First-principles data

SrSnV$_2$O$_8$ in C2/c, monoclinic, Sn vacancy defect / r2SCAN with HSE06 band edges (remark: further charges may be stable) / transition level above valence band (0/-1) 1.91 eV / transition level below conduction band (0/-1) 2.94 eV / transition level above valence band (-1/-2) 2.88 eV / transition level below conduction band (-1/-2) 1.98 eV / transition level above valence band (-2/-4) 3.24 eV / transition level below conduction band (-2/-4) 1.62 eV
Rb$_3$BiS$_3$ in P2$_1$3, cubic / r2SCAN+rVV10 / band centre from the valence band top (filled shells, S 3p) -0.87 eV
Hf$_2$Ni$_3$Zn in P4mm, tetragonal / r2SCAN (remark: metallic, and in good metals electrons carry most of the heat) / bulk over shear modulus 2.76 / longitudinal sound speed 4.53 km/s / transverse sound speed 2.24 km/s / mean sound speed 2.52 km/s / Debye temperature 307 K / minimum lattice thermal conductivity 0.84 W/(m K)
Ta$_2$Ag in I4/mmm, tetragonal / PBEsol / resistivity times mean free path, ρλ (in the basal plane) 7.866 10⁻¹⁶ Ω m² / resistivity times mean free path, ρλ (along c) 14.78 10⁻¹⁶ Ω m²